Calculated properties

According to r2SCAN+rVV10 with HSE06 band edges, P-1 Te3SeO8(001) on P63mc AlN(10-10) has a valence offset (film less substrate) of 0.13 eV and a conduction offset (film less substrate) of -1.60 eV. At the r2SCAN+rVV10 with HSE06 band edges level, cubic Lu2Ti2O7(100) covered by orthorhombic ZnO2H2(001) shows a valence offset (film less substrate) of -0.78 eV and a conduction offset (film less substrate) of -0.12 eV. At the r2SCAN+rVV10 with HSE06 band edges level, orthorhombic SrY2O4(100) covered by orthorhombic SrZnO2(001) shows a valence offset (film less substrate) of 0.511 eV and a conduction offset (film less substrate) of -0.934 eV. At the r2SCAN+rVV10 with HSE06 band edges level, cubic BN(110) covered by rhombohedral AgScO2(0001) shows a valence offset (film less substrate) of 2.52 eV and a conduction offset (film less substrate) of 0.253 eV. According to r2SCAN+rVV10 with HSE06 band edges, Cmc21 Bi2GeO5(100) on P21/m HfSe3(001) has a valence offset (film less substrate) of -2.15 eV. According to r2SCAN+rVV10 with HSE06 band edges, tetragonal Sr3SiO5(100) covered by orthorhombic MgTe2O5(001) has a valence offset (film less substrate) of 0.78 eV and a conduction offset (film less substrate) of -1.56 eV. At the r2SCAN+rVV10 with HSE06 band edges level, orthorhombic SnS(100) covered by orthorhombic Cu3PSe4(010) shows a valence offset (film less substrate) of -0.33 eV. According to r2SCAN+rVV10 with HSE06 band edges, tetragonal ZnSnAs2(100) covered by tetragonal Pb2ZrTiO6(110) [perovskite (100)] has a valence offset (film less substrate) of -1.91 eV. At the r2SCAN+rVV10 with HSE06 band edges level, cubic SrTiO3(100) covered by tetragonal Cu2ZnSnS4(100) shows a valence offset (film less substrate) of 2.43 eV and a conduction offset (film less substrate) of 0.42 eV. According to r2SCAN+rVV10 with HSE06 band edges, orthorhombic CaTiO3(010) covered by orthorhombic CaMnO3(010) has a valence offset (film less substrate) of -0.0168 eV and a conduction offset (film less substrate) of -2.03 eV. At the r2SCAN+rVV10 with dielectric-dependent hybrid r2SCAN band edges level, tetragonal ZnSnAs2(110) covered by cubic CdS(110) (remark: not checked against measurements) shows a valence offset (film less substrate) of -1.68 eV and a conduction offset (film less substrate) of 0.29 eV. At the r2SCAN+rVV10 with HSE06 band edges level, cubic InP(110) covered by cubic NaH(100) shows a valence offset (film less substrate) of -1.35 eV and a conduction offset (film less substrate) of 2.16 eV. At the r2SCAN+rVV10 with HSE06 band edges level, trigonal CdAs2O6(10-10) covered by cubic CaSe(100), fit 2 shows a valence offset (film less substrate) of 3.32 eV and a conduction offset (film less substrate) of 1.95 eV. According to r2SCAN+rVV10 with HSE06 band edges, P4/nmm ThOS(001) on P4/nmm PrOI(001) (remark: 4f levels left out) has a valence offset (film less substrate) of 0.67 eV and a conduction offset (film less substrate) of -1.80 eV. At the r2SCAN+rVV10 with HSE06 band edges level, hexagonal Ba4Ta2O9(10-10) covered by cubic InAs(110) shows a valence offset (film less substrate) of 1.72 eV and a conduction offset (film less substrate) of -3.58 eV. According to r2SCAN+rVV10 with HSE06 band edges, monoclinic Ba2TiO4(001) covered by cubic CaTe(100) has a valence offset (film less substrate) of 2.86 eV and a conduction offset (film less substrate) of -0.88 eV. According to r2SCAN+rVV10 with HSE06 band edges, tetragonal TeO2(101) covered by cubic BaZrO3(100) has a valence offset (film less substrate) of 0.02 eV and a conduction offset (film less substrate) of 0.58 eV. According to r2SCAN+rVV10 with HSE06 band edges, tetragonal MnF2(100) covered by monoclinic ScTaO4(010) has a valence offset (film less substrate) of -1.44 eV and a conduction offset (film less substrate) of -0.463 eV. According to r2SCAN+rVV10 with HSE06 band edges, cubic Si(111) covered by rhombohedral YI3(0001) has a valence offset (film less substrate) of -1.65 eV and a conduction offset (film less substrate) of 0.614 eV. At the r2SCAN+rVV10 with HSE06 band edges level, rhombohedral YOF(0001) covered by orthorhombic YF3(101) shows a valence offset (film less substrate) of -2.93 eV and a conduction offset (film less substrate) of 0.722 eV. According to r2SCAN+rVV10 with HSE06 band edges, cubic SrTiO3(110) covered by monoclinic TiS3(10-1) has a valence offset (film less substrate) of 1.75 eV and a conduction offset (film less substrate) of -0.499 eV. At the r2SCAN+rVV10 with HSE06 band edges level, tetragonal Sr2TiO4(001) covered by cubic KH(100), fit 2 shows a valence offset (film less substrate) of -0.117 eV and a conduction offset (film less substrate) of 0.855 eV. At the r2SCAN+rVV10 with HSE06 band edges level, tetragonal Na2HgO2(001) covered by orthorhombic InOF(011) shows a valence offset (film less substrate) of -1.59 eV and a conduction offset (film less substrate) of -1.23 eV. According to r2SCAN+rVV10 with HSE06 band edges, tetragonal Sr3Ti2O7(001) covered by tetragonal BaMoO4(001) has a valence offset (film less substrate) of -1.96 eV and a conduction offset (film less substrate) of 0.11 eV.